| formula | space group | method | result |
|---|---|---|---|
| B4Pa | P4/mbm | DFT (r2SCAN) | unit cell volume (20 atoms) 201.8 Å³ |
| GeRu | Pm-3m | r²SCAN+SOC | unit cell volume (2 atoms) 27.24 Å³; volume per atom 13.62 Å³ |